With r2SCAN meta-GGA, we obtain for CTaV2 (P4/nmm, No. 129) a logarithmic moment ω_log of the Eliashberg spectral function at the r2SCAN level of 22.1 meV, an intrinsic London penetration depth calculated with r²SCAN of 66 nm, a r2SCAN superconducting coherence length in the clean limit of 31 nm, a r2SCAN superconducting gap anisotropy on the Fermi surface of 59 % and a r2SCAN-calculated λ × mean-squared phonon energy of 592 meV². Calculations on N3ScZr2 (Immm, No. 71) with r2SCAN meta-GGA yield a logarithmic moment ω_log of the Eliashberg spectral function at the r2SCAN level of 36.9 meV, an intrinsic London penetration depth calculated with r²SCAN of 35 nm, a r2SCAN superconducting coherence length in the clean limit of 241 nm, a r2SCAN superconducting gap anisotropy on the Fermi surface of 54 % and a r2SCAN-calculated λ × mean-squared phonon energy of 1035 meV².